Calculated properties

[r²SCAN with spin–orbit coupling] trigonal InGeSe₃ (space group P3̄1m), electrons as charge carriers: maximum PF/τ at 600 K with a Seebeck coefficient of at least 100 μV/K in magnitude = 4.2 ×10¹⁰ W/(m K² s), maximum PF/τ at 900 K with a Seebeck coefficient of at least 100 μV/K in magnitude = 8.5 ×10¹⁰ W/(m K² s)
[r²SCAN with spin–orbit coupling] monoclinic ordered Sn₀.₅Ge₀.₅Te (space group Pm), electrons as charge carriers (remark: The undoped crystal's own electrons and holes change the coefficient by 10 μV/K or more up to 10¹⁸ per cm³ at 300 K, up to 10¹⁹ at 600 K and up to 10²⁰ at 900 K, and the second set's often at heavier doping and lower temperature too. Those values, of which some even have their sign reversed, hang on the gap, and on giving electrons and holes the same relaxation time. r2SCAN usually makes a gap too narrow. HSE06 gives these bands a gap of 0.16 eV): peak thermoelectric power factor per relaxation time at 300 K = 18 ×10¹⁰ W/(m K² s), peak thermoelectric power factor per relaxation time at 600 K = 71 ×10¹⁰ W/(m K² s), peak thermoelectric power factor per relaxation time at 900 K = 150 ×10¹⁰ W/(m K² s)
[HSE06 with spin–orbit coupling] orthorhombic ScTaCo₂Sb₂ (space group Pmn2₁), holes: peak thermoelectric power factor per relaxation time at 300 K = 9.1 ×10¹⁰ W/(m K² s), peak thermoelectric power factor per relaxation time at 600 K = 27 ×10¹⁰ W/(m K² s), peak thermoelectric power factor per relaxation time at 900 K = 43 ×10¹⁰ W/(m K² s)
[r²SCAN with spin–orbit coupling] triclinic Li₄As₂O₇ (space group P1̄), holes (remark: The holes are so heavy that they may hop rather than move in bands, which the calculation assumes): peak thermoelectric power factor per relaxation time at 300 K = 6.7 ×10¹⁰ W/(m K² s), peak thermoelectric power factor per relaxation time at 600 K = 7.4 ×10¹⁰ W/(m K² s), peak thermoelectric power factor per relaxation time at 900 K = 6.9 ×10¹⁰ W/(m K² s)
[HSE06 with spin–orbit coupling] tetragonal Ga₄SnSb₂Te (space group I4̄2m), electrons as charge carriers: peak thermoelectric power factor per relaxation time at 300 K = 11 ×10¹⁰ W/(m K² s), peak thermoelectric power factor per relaxation time at 600 K = 36 ×10¹⁰ W/(m K² s), peak thermoelectric power factor per relaxation time at 900 K = 74 ×10¹⁰ W/(m K² s)
[r²SCAN with spin–orbit coupling] monoclinic RbLu(SO₄)₂ (space group P2/c), electrons as charge carriers: peak thermoelectric power factor per relaxation time at 300 K = 2.8 ×10¹⁰ W/(m K² s), peak thermoelectric power factor per relaxation time at 600 K = 6.1 ×10¹⁰ W/(m K² s), peak thermoelectric power factor per relaxation time at 900 K = 10 ×10¹⁰ W/(m K² s)
[HSE06 with spin–orbit coupling] trigonal Sc₄In₂O₉ (space group P3̄c1), electrons as charge carriers: peak thermoelectric power factor per relaxation time at 300 K = 2.8 ×10¹⁰ W/(m K² s), peak thermoelectric power factor per relaxation time at 600 K = 7.9 ×10¹⁰ W/(m K² s), peak thermoelectric power factor per relaxation time at 900 K = 14 ×10¹⁰ W/(m K² s)
[HSE06 with spin–orbit coupling] orthorhombic LiNO₃·3H₂O (space group Cmcm), holes (remark: The holes are so heavy that they may hop rather than move in bands, which the calculation assumes): peak thermoelectric power factor per relaxation time at 300 K = 5.5 ×10¹⁰ W/(m K² s), peak thermoelectric power factor per relaxation time at 600 K = 4.3 ×10¹⁰ W/(m K² s), peak thermoelectric power factor per relaxation time at 900 K = 3.6 ×10¹⁰ W/(m K² s)
[HSE06 with spin–orbit coupling] monoclinic BaAgBiSe₃ (space group P2₁/m), holes: peak thermoelectric power factor per relaxation time at 300 K = 8.5 ×10¹⁰ W/(m K² s), peak thermoelectric power factor per relaxation time at 600 K = 12 ×10¹⁰ W/(m K² s), peak thermoelectric power factor per relaxation time at 900 K = 15 ×10¹⁰ W/(m K² s)
[r²SCAN with spin–orbit coupling] monoclinic SrCrO₄ (space group P2₁/c), electrons as charge carriers (remark: The electrons are so heavy that they may hop rather than move in bands, which the calculation assumes): peak thermoelectric power factor per relaxation time at 300 K = 14 ×10¹⁰ W/(m K² s), peak thermoelectric power factor per relaxation time at 600 K = 14 ×10¹⁰ W/(m K² s), peak thermoelectric power factor per relaxation time at 900 K = 12 ×10¹⁰ W/(m K² s)
[r²SCAN with spin–orbit coupling] tetragonal InTe (space group I4/mcm), electrons (remark: The undoped crystal's own electrons and holes change the coefficient by 10 μV/K or more up to 10¹⁹ per cm³ at 300 K, up to 10²⁰ at 600 K and up to 10²⁰ at 900 K, and the second set's often at heavier doping and lower temperature too. Those values hang on the overlap, and on giving electrons and holes the same relaxation time. r2SCAN can close a real gap. HSE06 gives these bands a gap of 0.15 eV): peak thermoelectric power factor per relaxation time at 300 K = 14 ×10¹⁰ W/(m K² s), peak thermoelectric power factor per relaxation time at 600 K = 40 ×10¹⁰ W/(m K² s), peak thermoelectric power factor per relaxation time at 900 K = 65 ×10¹⁰ W/(m K² s)
[r²SCAN with spin–orbit coupling] triclinic Li₆Nb₂O₇ (space group P1̄), electrons as charge carriers (remark: The undoped crystal's own electrons and holes change the coefficient by 10 μV/K or more up to 10¹⁹ per cm³ at 600 K and up to 10²⁰ at 900 K, and the second set's often at heavier doping and lower temperature too. Those values, of which some even have their sign reversed, hang on the gap, and on giving electrons and holes the same relaxation time. r2SCAN usually makes a gap too narrow. HSE06 gives these bands a gap of 1.28 eV): peak thermoelectric power factor per relaxation time at 300 K = 4.2 ×10¹⁰ W/(m K² s), peak thermoelectric power factor per relaxation time at 600 K = 12 ×10¹⁰ W/(m K² s), peak thermoelectric power factor per relaxation time at 900 K = 20 ×10¹⁰ W/(m K² s)
[r²SCAN with spin–orbit coupling] ZnGa2TeSe3 (space group P1), holes: maximum PF/τ at 300 K with a Seebeck coefficient of at least 100 μV/K in magnitude = 5.5 ×10¹⁰ W/(m K² s), maximum PF/τ at 600 K with a Seebeck coefficient of at least 100 μV/K in magnitude = 25 ×10¹⁰ W/(m K² s)
[HSE06 with spin–orbit coupling] tetragonal ordered AgIn₀.₅Ga₀.₅S₂ (space group I4̄), holes: maximum PF/τ at 300 K with a Seebeck coefficient of at least 100 μV/K in magnitude = 13 ×10¹⁰ W/(m K² s)
[HSE06 with spin–orbit coupling] monoclinic ZnSnO₂ (space group C2/m), electrons as charge carriers: peak thermoelectric power factor per relaxation time at 300 K = 5.8 ×10¹⁰ W/(m K² s), peak thermoelectric power factor per relaxation time at 600 K = 13 ×10¹⁰ W/(m K² s), peak thermoelectric power factor per relaxation time at 900 K = 21 ×10¹⁰ W/(m K² s)
[HSE06 with spin–orbit coupling] monoclinic PtGeS₃ (space group C2/m), electrons as charge carriers: peak thermoelectric power factor per relaxation time at 600 K = 23 ×10¹⁰ W/(m K² s)
[r²SCAN with spin–orbit coupling] hexagonal BaGa₄O₇ (space group P6₃/m), electrons as charge carriers: peak thermoelectric power factor per relaxation time at 300 K = 2.3 ×10¹⁰ W/(m K² s), peak thermoelectric power factor per relaxation time at 900 K = 12 ×10¹⁰ W/(m K² s)
[r²SCAN with spin–orbit coupling] Li2O (space group Pnma), holes: peak thermoelectric power factor per relaxation time at 300 K = 21 ×10¹⁰ W/(m K² s), peak thermoelectric power factor per relaxation time at 600 K = 48 ×10¹⁰ W/(m K² s), peak thermoelectric power factor per relaxation time at 900 K = 66 ×10¹⁰ W/(m K² s)
[HSE06 with spin–orbit coupling] trigonal AgAlS₂ (space group P3m1), electrons as charge carriers: peak thermoelectric power factor per relaxation time at 300 K = 21 ×10¹⁰ W/(m K² s), peak thermoelectric power factor per relaxation time at 600 K = 52 ×10¹⁰ W/(m K² s), peak thermoelectric power factor per relaxation time at 900 K = 83 ×10¹⁰ W/(m K² s)
[r²SCAN with spin–orbit coupling] monoclinic Y₂MoO₆, electrons as charge carriers (remark: The electrons are so heavy that they may hop rather than move in bands, which the calculation assumes): peak thermoelectric power factor per relaxation time at 300 K = 4.6 ×10¹⁰ W/(m K² s)
[r²SCAN with spin–orbit coupling] Ga3BN4 (space group Cm), holes: maximum PF/τ at 300 K with a Seebeck coefficient of at least 100 μV/K in magnitude = 5.2 ×10¹⁰ W/(m K² s)
[HSE06 with spin–orbit coupling] monoclinic CaHf(PO₄)₂ (space group C2/m), holes: peak thermoelectric power factor per relaxation time at 300 K = 17 ×10¹⁰ W/(m K² s), peak thermoelectric power factor per relaxation time at 600 K = 23 ×10¹⁰ W/(m K² s), peak thermoelectric power factor per relaxation time at 900 K = 26 ×10¹⁰ W/(m K² s)
[HSE06 with spin–orbit coupling] monoclinic Y₄C₇ (space group P2₁/c), electrons as charge carriers: peak thermoelectric power factor per relaxation time at 300 K = 13 ×10¹⁰ W/(m K² s), peak thermoelectric power factor per relaxation time at 600 K = 28 ×10¹⁰ W/(m K² s), peak thermoelectric power factor per relaxation time at 900 K = 37 ×10¹⁰ W/(m K² s)
[HSE06 with spin–orbit coupling] Ca3Ta4O12F2 (space group R-3m), electrons: peak thermoelectric power factor per relaxation time at 300 K = 11 ×10¹⁰ W/(m K² s), peak thermoelectric power factor per relaxation time at 600 K = 22 ×10¹⁰ W/(m K² s), peak thermoelectric power factor per relaxation time at 900 K = 27 ×10¹⁰ W/(m K² s)
[HSE06 with spin–orbit coupling] pyrochlore La₂Sn₂O₇, electrons as charge carriers: peak thermoelectric power factor per relaxation time at 300 K = 2.4 ×10¹⁰ W/(m K² s), peak thermoelectric power factor per relaxation time at 600 K = 6.7 ×10¹⁰ W/(m K² s), peak thermoelectric power factor per relaxation time at 900 K = 12 ×10¹⁰ W/(m K² s)
[r²SCAN with spin–orbit coupling] Ag2S (space group Cmcm), holes: peak thermoelectric power factor per relaxation time at 300 K = 28 ×10¹⁰ W/(m K² s), peak thermoelectric power factor per relaxation time at 600 K = 67 ×10¹⁰ W/(m K² s), peak thermoelectric power factor per relaxation time at 900 K = 98 ×10¹⁰ W/(m K² s)
[r²SCAN with spin–orbit coupling] orthorhombic Ca₃SnH₂ (space group Cmcm), electrons as charge carriers (remark: The undoped crystal's own electrons and holes change the coefficient by 10 μV/K or more up to 10¹⁸ per cm³ at 600 K and up to 10¹⁹ at 900 K, and the second set's often at heavier doping and lower temperature too. Those values hang on the gap, and on giving electrons and holes the same relaxation time. r2SCAN usually makes a gap too narrow. HSE06 gives these bands a gap of 0.51 eV): peak thermoelectric power factor per relaxation time at 300 K = 3.2 ×10¹⁰ W/(m K² s), peak thermoelectric power factor per relaxation time at 600 K = 8.5 ×10¹⁰ W/(m K² s), peak thermoelectric power factor per relaxation time at 900 K = 14 ×10¹⁰ W/(m K² s)
[r²SCAN with spin–orbit coupling] Be2GeSiP4 (space group I-4), holes: peak thermoelectric power factor per relaxation time at 300 K = 16 ×10¹⁰ W/(m K² s), peak thermoelectric power factor per relaxation time at 600 K = 47 ×10¹⁰ W/(m K² s), peak thermoelectric power factor per relaxation time at 900 K = 82 ×10¹⁰ W/(m K² s)
[HSE06 with spin–orbit coupling] tetragonal CdIn₂SnAs₄ (space group I4̄2m), electrons as charge carriers: maximum PF/τ at 900 K with a Seebeck coefficient of at least 100 μV/K in magnitude = 3.3 ×10¹⁰ W/(m K² s)
[HSE06 with spin–orbit coupling] orthorhombic RbAsO₂ (space group Pbcm), holes: peak thermoelectric power factor per relaxation time at 300 K = 14 ×10¹⁰ W/(m K² s), peak thermoelectric power factor per relaxation time at 600 K = 19 ×10¹⁰ W/(m K² s), peak thermoelectric power factor per relaxation time at 900 K = 18 ×10¹⁰ W/(m K² s)
[HSE06 with spin–orbit coupling] monoclinic BaPd(PO₄)₂ (space group C2/m), holes: peak thermoelectric power factor per relaxation time at 300 K = 9.5 ×10¹⁰ W/(m K² s), peak thermoelectric power factor per relaxation time at 600 K = 17 ×10¹⁰ W/(m K² s), peak thermoelectric power factor per relaxation time at 900 K = 22 ×10¹⁰ W/(m K² s)
[HSE06 with spin–orbit coupling] cubic Na₃SbS₄ (space group I4̄3m), electrons as charge carriers: peak thermoelectric power factor per relaxation time at 300 K = 7.5 ×10¹⁰ W/(m K² s), peak thermoelectric power factor per relaxation time at 600 K = 16 ×10¹⁰ W/(m K² s), peak thermoelectric power factor per relaxation time at 900 K = 21 ×10¹⁰ W/(m K² s)